## MgFeIr2 [Fm-3m]
PBEsol results
volume of the conventional unit cell (16 atoms): 219.5 Å³
volume per atom: 13.72 Å³

## Mo2SmO7F [P2/c, monoclinic]
r2SCAN results
volume of the conventional unit cell: 337.0 Å³
number of atoms in the cell: 22